DFT results

NiSnF4 [P-1], temperature: 60; r2SCAN+U (remark: without scattering by spins); lattice thermal conductivity in its best direction at 60 K by the Boltzmann equation in r2SCAN+U 8.13 W/(m K); mean lattice thermal conductivity with one isotope of each element at 60 K by the Boltzmann equation in r2SCAN+U 6.57 W/(m K); lattice thermal conductivity along a at 60 K by the Boltzmann equation in r2SCAN+U 8.13 W/(m K); lattice thermal conductivity along b at 60 K by the Boltzmann equation in r2SCAN+U 6.57 W/(m K); lattice thermal conductivity along c at 60 K by the Boltzmann equation in r2SCAN+U 5.29 W/(m K)